DFT results

r2SCAN + spin-orbit coupling gives Rh2SrF11 (space group No. 140) a magnetocrystalline anisotropy energy per unit volume of 5.10 MJ/m³, an E_MAE of 3.4 meV per magnetic atom and a magnetic polarization J (spin only) of 0.16 T.
r2SCAN + spin-orbit coupling gives FeRbS2 (space group No. 71) a magnetocrystalline anisotropy energy per unit volume of 0.090 MJ/m³ and an E_MAE of 0.058 meV per magnetic atom.
r2SCAN + spin-orbit coupling gives MnKCsBr4 (space group No. 11) a magnetocrystalline anisotropy energy per unit volume of 0.014 MJ/m³ and an E_MAE of 0.022 meV per magnetic atom.
r2SCAN + spin-orbit coupling predicts that CrBaF4 (space group No. 12) has a magnetocrystalline anisotropy energy per unit volume of 0.56 MJ/m³, an E_MAE of 0.37 meV per magnetic atom, a μ₀H_a of 3.2 T, a magnetic hardness parameter √(K/(μ₀M_s²)) of 1.90, an upper limit of the energy product of 39 kJ/m³ and a magnetic polarization J (spin only) of 0.44 T.
r2SCAN + spin-orbit coupling predicts that Pt6MnHf (space group No. 123) has a magnetocrystalline anisotropy energy per unit volume of -1.52 MJ/m³, an E_MAE of -1.2 meV per magnetic atom and a magnetic polarization J (spin only) of 0.45 T.
r2SCAN + spin-orbit coupling gives NiFeMn2N (space group No. 123) a magnetocrystalline anisotropy energy per unit volume of -0.68 MJ/m³, an E_MAE of -0.062 meV per magnetic atom and a magnetic polarization J (spin only) of 2.13 T.
r2SCAN + spin-orbit coupling gives CrBaS3 (space group No. 194) a magnetocrystalline anisotropy energy per unit volume of 0.098 MJ/m³ and an E_MAE of 0.068 meV per magnetic atom.
r2SCAN + spin-orbit coupling gives OsSrCl6 (space group No. 166) (remark: may be wrong, to judge by measurements) a magnetocrystalline anisotropy energy per unit volume of -60.8 MJ/m³ and an E_MAE of -74 meV per magnetic atom.
r2SCAN + spin-orbit coupling gives Ni6MnGe (space group No. 123) a magnetocrystalline anisotropy energy per unit volume of -0.35 MJ/m³, an E_MAE of -0.028 meV per magnetic atom and a magnetic polarization J (spin only) of 0.85 T.
r2SCAN + spin-orbit coupling predicts that PtNi2CoN (space group No. 123) has a magnetocrystalline anisotropy energy per unit volume of 2.32 MJ/m³, an E_MAE of 0.26 meV per magnetic atom, a μ₀H_a of 8.4 T, a magnetic hardness parameter √(K/(μ₀M_s²)) of 2.47, an upper limit of the energy product of 95 kJ/m³ and a magnetic polarization J (spin only) of 0.69 T.
r2SCAN + spin-orbit coupling predicts that MnP2S6 (space group C2/c) has a magnetocrystalline anisotropy energy per unit volume of 0.025 MJ/m³ and an E_MAE of 0.031 meV per magnetic atom.
r2SCAN + spin-orbit coupling gives MnCr14V (space group No. 65) a magnetocrystalline anisotropy energy per unit volume of 0.010 MJ/m³ and an E_MAE of 0.0008 meV per magnetic atom.
r2SCAN + spin-orbit coupling gives Mn2Si2O7 (space group No. 12) a magnetocrystalline anisotropy energy per unit volume of 1.73 MJ/m³ and an E_MAE of 0.66 meV per magnetic atom.
r2SCAN + spin-orbit coupling predicts that Ta2FeS4 (space group No. 164) has a magnetocrystalline anisotropy energy per unit volume of 1.30 MJ/m³.
r2SCAN + spin-orbit coupling gives MnBa2SbO6 (space group No. 139) a magnetocrystalline anisotropy energy per unit volume of 0.76 MJ/m³, an E_MAE of 0.64 meV per magnetic atom, a μ₀H_a of 5.5 T, a magnetic hardness parameter √(K/(μ₀M_s²)) of 2.82, an upper limit of the energy product of 24 kJ/m³ and a magnetic polarization J (spin only) of 0.35 T.
r2SCAN + spin-orbit coupling gives Zn3Pd12Co (space group No. 123) a magnetocrystalline anisotropy energy per unit volume of 0.36 MJ/m³, an E_MAE of 0.52 meV per magnetic atom and a magnetic polarization J (spin only) of 0.17 T.
r2SCAN + spin-orbit coupling predicts that AlGaMnO4 (space group No. 63) has a magnetocrystalline anisotropy energy per unit volume of 0.052 MJ/m³ and an E_MAE of 0.026 meV per magnetic atom.